First-principles data

orthorhombic Al1 As1 Be4 Se4 (Cmc2₁) / hybrid DFT (HSE06) / total spin moment: 0.00 μB per formula unit